[r2SCAN, harmonic] PbGe53 (space group F-43m), element: Pb: zero-point energy by r2SCAN = 34.9 meV per atom, vibrational entropy at 298 K by r2SCAN = 1723 J/(mol K), mean frequency of Pb's vibrations by r2SCAN = 98 cm⁻¹, mean force constant of Pb by r2SCAN = 180 N/m, root-mean-square displacement of Pb along one axis at 0 K by r2SCAN = 0.0356 Å, root-mean-square displacement of Pb along one axis at 298 K by r2SCAN = 0.104 Å
[r2SCAN, harmonic] Ag2ZnSiSe2S2 (space group C2): zero-point energy by r2SCAN = 34.2 meV per atom, vibrational entropy at 298 K by r2SCAN = 292.8 J/(mol K)